- ordered Mg0.5Zn0.5Te in P3m1, at 300 K: r2SCAN+rVV10 phonon frequency below which 50% of the heat is carried for a grain size of 100 nm 50 cm-1, phonon frequency below which 90% of the heat is carried for a grain size of 100 nm 86 cm-1
- Ge3Y4Zn in P4/mmm: PBEsol wavenumber of the lowest-lying optical phonon at the Brillouin zone centre (negative if imaginary) 68.01 cm-1
- Al6TaZr in P4/mmm: r²SCAN number of 4d electrons per zirconium atom in filled states 3.6, occupied Zr 4d band centre relative to EF -1.99 eV, number of 5d electrons per tantalum atom in filled states 4.5, occupied Ta 5d band centre relative to EF -2.28 eV, number of 3p electrons per aluminum atom in filled states 2.1, occupied Al 3p band centre relative to EF -3.64 eV
- B2Ta2W in P4/mbm: r²SCAN magnetic moment per atom 0.00 Bohr magnetons per atom
- InLi2Y in Fm-3m: r²SCAN cell volume per atom 20.0 Å³/atom
- BaO8PuV2 in C2/m: r2SCAN+U μ_Pu 3.51 μ_B
- ordered CdTe0.5S0.5 in P3m1: r2SCAN+rVV10 shear modulus 13.9 GPa, E-modulus 38.1 GPa, ν 0.37, crystallographic density Dx 5.39 g/cm³, bulk modulus 49.8 GPa, universal anisotropy index (5G_V/GR + KV/KR − 6) 0.43
- monoclinic hafnia, lithium-magnesium pair (Li_i–Mg_Hf): HSE06 E_bind for Fermi level in the middle of the gap (> 0 is attractive) 1.24 eV, E_bind for neutral pair from neutral constituents (> 0 is attractive) 4.70 eV
- MoO5Y2 in Pnma: r2SCAN+U Pugh ratio (K/G) 1.81, P-wave velocity VP 7.31 km/s, transverse acoustic velocity 4.13 km/s, vm 4.59 km/s, Debye temperature (ΘD) 608 K, glass limit of κ_lat 1.7 W/(m K)
- CuMo2O8Zn in P1: r²SCAN elastic stiffness C11 128 GPa, elastic stiffness C12 71.9 GPa, elastic stiffness C13 55.6 GPa, elastic stiffness C22 97.3 GPa, elastic stiffness C23 46.2 GPa, elastic stiffness C33 90.4 GPa
- CeF9Na2Rb3 in P-3m1: r²SCAN ΔEf -3.30 eV/atom
- Mg3S2Se in Cc, conduction electrons: r2SCAN with spin–orbit coupling peak thermoelectric power factor per relaxation time at room temperature for a thermopower magnitude of 100 μV/K or more 2.1 ×10¹⁰ W/(m K² s), peak thermoelectric power factor per relaxation time at 600 K for a thermopower magnitude of 100 μV/K or more 21 ×10¹⁰ W/(m K² s)